Computed values

CrPd2Ag (P4/mmm); OFR2; volume per atom: 15 Å^3/atom